compound, symmetry, case, functional, remark, result
Ti3RuPd4, "P4/mmm, no. 123", -, vdW-DF-cx, -, N(E) within ~0.2 eV of EF 0.554 states/eV per atom
LuAg2, "I4/mmm, no. 139", -, LDA (VWN), -, N(E) within ~0.2 eV of EF 0.354 states/eV per atom; mean Fermi velocity ⟨vF⟩ 6.589 10⁵ m/s
In3NAs2, "P3m1, no. 156", (10-10) in-plane biaxial strain of +1%, MS0, -, N(E) within ~0.2 eV of EF 0.115 states/eV per atom; ΔE vs. the undeformed cell 0.991 meV/atom; average in-plane stress (tensile positive) 0.951 GPa
RuBi2AlO6, "R-3, no. 148", -, PBEsol+SOC, -, N(E) within ~0.2 eV of EF 0.448 states/eV per atom; maximum site-projected spin moment 0.676 μ_B; largest orbital moment magnitude on any atom 0.052 μ_B
Sc3Ir2Sn, "P4/mmm, no. 123", -, DFT-HSE06, -, N(E) within ~0.2 eV of EF 0.251 states/eV per atom
ZrPtGe2, "P4/nmm, no. 129", -, r2SCAN+rVV10, -, N(E) within ~0.2 eV of EF 0.468 states/eV per atom
HfVC, Pmn21, -, DFT-HSE06, -, N(E) within ~0.2 eV of EF 0.528 states/eV per atom
Ti2ZnN, "P6_3/mmc, no. 194", -, TM, -, N(E) within ~0.2 eV of EF 0.542 states/eV per atom
CuGeSbSe, "R3m, no. 160", same cell size and shape as CuGeAsSe, DFT-r2SCAN, -, N(E) within ~0.2 eV of EF 0.079 states/eV per atom
RuIrNi3Al5, P4mm, +3% biaxial strain in the (001) plane, SCAN, -, N(E) within ~0.2 eV of EF 0.293 states/eV per atom
TiTa2SiC4, P3m1, -, DFT-HSE06, -, N(E) within ~0.2 eV of EF 0.169 states/eV per atom; GH 87.93 GPa; VRH Young's modulus 231.4 GPa; elastic stiffness c11 355.5 GPa; elastic stiffness c12 133.7 GPa; elastic stiffness c13 134.5 GPa
TiCo2Si6, P-3m1, -, TM, -, N(E) within ~0.2 eV of EF 0.354 states/eV per atom
W2Co2NiRh, "C2, no. 5", (001) in-plane biaxial strain of -0.8%, DFT-r2SCAN, -, N(E) within ~0.2 eV of EF 0.949 states/eV per atom; ΔE vs. the undeformed cell 2.923 meV/atom; average in-plane stress (tensile positive) -4.709 GPa
MgTa2C, R-3m, -, DFT-r2SCAN, -, "N(E) within ~0.2 eV of EF 0.371 states/eV per atom; mean Fermi velocity ⟨vF⟩ 3.200 10⁵ m/s; unscreened plasma energy averaged over polarisation directions 2.930 eV; intraband plasma frequency ωp (E ∥ ab) 2.849 eV; ħω_p,c 3.087 eV; product of resistivity and electron mean free path, averaged over directions 27.81 10⁻¹⁶ Ω m²"
CaRuP, P4/nmm, "(101) surface, 10.4 Å film", DFT-HSE06, -, N(E) within ~0.2 eV of EF 0.552 states/eV per atom
D03 Cu3Al, -, uniaxially strained by -0.5% along [111], DFT-HSE06, -, N(E) within ~0.2 eV of EF 0.211 states/eV per atom; mean Fermi velocity ⟨vF⟩ 14.91 10⁵ m/s
Ba2Ga3Al4Ge, "P-4m2, no. 115", (001) in-plane biaxial strain of +3%, DFT-HSE06, -, N(E) within ~0.2 eV of EF 0.211 states/eV per atom; average in-plane stress (tensile positive) 2.980 GPa
YRuSn3, "I4mm, no. 107", -, mBEEF, -, N(E) within ~0.2 eV of EF 0.364 states/eV per atom
Mo4IrRhCu2, "P4/mmm, no. 123", (001) in-plane biaxial strain of -1.5%, DFT-r2SCAN, -, N(E) within ~0.2 eV of EF 0.990 states/eV per atom; ΔE vs. the undeformed cell 7.514 meV/atom; average in-plane stress (tensile positive) -6.177 GPa
TaNi6Cu5 (001), "P2/m, no. 10", 6.1 Å thick layer, DFT-PBEsol, doubtful, N(E) within ~0.2 eV of EF 0.628 states/eV per atom
Si7C, "P-4m2, no. 115", "(001) in-plane biaxial strain of +1%, no out-of-plane cell relaxation", DFT-PBEsol, -, N(E) within ~0.2 eV of EF 0.054 states/eV per atom; ΔE vs. the undeformed cell 2.553 meV/atom; average in-plane stress (tensile positive) 2.385 GPa
Ta2ZrC3, "Immm, no. 71", -, rSCAN, -, N(E) within ~0.2 eV of EF 0.276 states/eV per atom
TiIrAgAl6, P4mm, -, DFT (LDA), -, N(E) within ~0.2 eV of EF 0.401 states/eV per atom
LaPd2GeSb, "P4/nmm, no. 129", -, DFT-r2SCAN, -, N(E) within ~0.2 eV of EF 0.402 states/eV per atom